MnCu4In (F-43m), noncoplanar tetrahedral spin state / GGA-PBEsol / net magnetic moment μ 0.0 μB per atom
Mg3RuPd2Ga3 (P-62m) / r²SCAN / R at λ = 450 nm 55 % / R at λ = 550 nm 57 % / R at λ = 633 nm 61 % / R at λ = 650 nm 62 %
Pt2ZnAl (P4/mmm) / r²SCAN / optical absorption per unit volume of a small spherical particle in water between 400 and 700 nm 19 μm²/μm³ / optical absorption per unit volume of a small spherical particle in water between 700 and 1350 nm 6.5 μm²/μm³
CoInTeO6 (P312) / r2SCAN+U / EFG V_zz (Co) -0.77 ×10²¹ V/m² / electric field gradient asymmetry η at the cobalt nucleus 0.00 / magnitude of C_Q(Co) 7.81 MHz / Co NQR frequency ν_NQR (highest line) 1.67 MHz / EFG V_zz (In) -2.73 ×10²¹ V/m² / electric field gradient asymmetry η at the indium nucleus 0.00
NaLiGa2Si4O12 (C2) / r²SCAN / effective electron mass at 2° to the a direction 0.42 m_0 / m_e*[010] 0.45 m_0 / effective mass of electrons at an angle of 2° to the normal of the ab plane 0.48 m_0
Im-3m Mo(100) on P-6m2 MoP(10-10) / r2SCAN+rVV10 / interface separation energy 5.33 J m-2 / shortest distance across the interface 2.42 Å / contact potential difference Φ(Mo) − Φ(MoP) -1.55 eV
A15 Mo3Os (Pm-3n) / PBEsol with spin–orbit coupling / superconducting gap Δ 2.8 meV / superconducting gap spread 26 % / London penetration depth λ_L 65 nm / SC coherence length (ξ) 11 nm / phonon-enhanced Sommerfeld coefficient 22 mJ/(K² mol of formula units) / total density of states at E_F (spin up + spin down) 0.98 per eV per atom
Cs4Pm3TbSe8 (R-3m) / r2SCAN+rVV10 / DOS effective mass m_d* of the conduction band 1.0 m_0 / effective density of states in the conduction band at room temperature 2.7e+19 per cm³ / energy separation to the next conduction band 0.00 eV / hole effective mass m_h* 0.75 m_0 / m_dh* 1.5 m_0 / N_v at room temperature 4.7e+19 per cm³
Mg2Cd3S5 (R3m), +1.5% biaxial strain in the (0001) plane / AM05 / volume 25 Å3/atom
Rb3Al2(PO4)3 (Cmc21) / r²SCAN / EFG V_zz (Al) 0.38 ×10²¹ V/m² / electric field gradient asymmetry η at the aluminum nucleus 0.34 / magnitude of C_Q(Al) 1.34 MHz / Al NQR frequency ν_NQR (highest line) 0.394 MHz
Ba2Ca2P2O (I4/mmm) / HSE06 with spin–orbit coupling / thermoelectric power of the undoped crystal parallel to the a axis at 600 K -174 uV/K / thermoelectric power of the undoped crystal parallel to the a axis at 900 K -176 uV/K / Seebeck coefficient S_c of the undoped material at 600 K -211 uV/K / Seebeck coefficient S_c of the undoped material at 900 K -167 uV/K
Ca4LuO(BO3)3 (LuCOB) (Cm), absolute temperature 300 K / r²SCAN / 100 × F_cubic/F_harmonic at classical thermal displacements 14
Y4PdAg2Ga (R-3m) / r²SCAN / ρλ product along the least favorable axis 15.6 ×10⁻¹⁶ Ω m²
(11-20)-oriented SrPdF6 surface (R-3m), d_slab = 7.3 Å / r²SCAN / conduction band minimum below the vacuum level 6.5 eV
Pt6AuBi (Fm-3m) / HSE / volume 16 Å3/atom
Mg2Co2Ga3 (C2/m) / DFT-LDA / average DOS within approximately ±0.4 eV of the Fermi level 0.591 states/eV per atom